Calculated properties

Li7CmO6 (P1) / DFT-r2SCAN / n-type DOS effective mass: 5.6 m_e / conduction band effective density of states N_c at room temperature: 3.3e+20 per cm³ / gap to the next-higher conduction band in the same spin channel: 0.13 eV / absolute energy difference between the majority- and minority-spin conduction band edges: 1.92 eV / valence-band hole effective mass: 2.4 m_e / density-of-states mass m_d* for holes: 2.5 m_e
ZnGa2Se3S (P1), at 600 K / DFT-r2SCAN / frequency below which phonons contribute 50% of κ_L in 100 nm grains: 50 cm^-1 / frequency below which phonons contribute 90% of κ_L in 100 nm grains: 85 cm^-1
P63/mmc Tb(0001) on R-3m Y2C(0001) / r²SCAN+rVV10 / work of separation: 2.13 J m-2 / shortest distance across the interface: 3.84 Å / work function of Tb minus that of Y2C: -0.653 eV
MoB3 (molybdenum triboride) (R-3m) / optB88-vdW / average DOS within approximately ±0.2 eV of the Fermi level: 0.124 states/eV per atom
Ba2Au4Ga3Sn (P-4m2), neutral V(Ga) center (4-fold site), 30-site supercell, all Δμ = 0 relative to the elemental phases / DFT-r2SCAN / formation energy: 0.41 eV
Zr4RuBi2 (I4/mcm), 99Ru Mössbauer spectroscopy / DFT-r2SCAN / Ru Mössbauer shift δ (w.r.t. Ru metal): 0.28 mm/s / electric quadrupole interaction parameter eQV_zz for ruthenium: -0.17 mm/s / principal component of the electric field gradient at the ruthenium site: -2.18 ×10²¹ V/m² / EFG asymmetry parameter η at the Ru site: 0.00
CuNbO3(CO2) (P1) / r²SCAN+rVV10 / theoretical density: 3.69 g/cm3 / E_compound − E_competing phases: 72 meV atom⁻¹ / cohesive energy (E_coh): 5.95 eV per atom
Ca8MgNiPtCd (Imm2), wavelength: 633, thickness: 10 / DFT-r2SCAN / lowest plasma energy E_p over electric-field directions: 2.22 eV / intermediate-to-maximum principal plasma frequency ratio: 0.99 / reflectance at 633 nm: 69 % / plasmonic quality factor −ε_1/ε_2 at 633 nm: 0.99 / color coordinate L*: 86 / CIELAB a*: -2
Ta3Sb (Pm-3n), neutral Sb vacancy, Sb-rich / DFT-r2SCAN (remark: ends as Ta on Sb's site beside a vacancy of Ta) / formation energy: 3.39 eV
ordered Ba0.25Sr0.75O (Pm-3m), +2% (001) biaxial strain, out-of-plane dimension fixed / DFT-HSE06 / lowest Γ-point phonon frequency excluding acoustic modes (imaginary reported as negative): 73.39 cm^-1
Ga8Te5Se2S (Pm) / PET-OMAD-S+D3(BJ) (machine-learned potential) / mean atomic volume: 25.9 Å³ per atom
ScRh2Sn2 (Pmmn) / DFT-r2SCAN / perceptual lightness L*: 73 / a* value: 1 / CIE b*: 3 / CIELAB chroma C*: 3